First-principles data

formula	space group	method	surface electron affinity by DD-RSH-CAM [eV]	surface ionisation energy by DD-RSH-CAM at the most stable face [eV]
(010) orthorhombic BeSiN<sub>2</sub> surface	Pna2<sub>1</sub>	DD-RSH-CAM, as a correction to r2SCAN+rVV10	0.61	8.11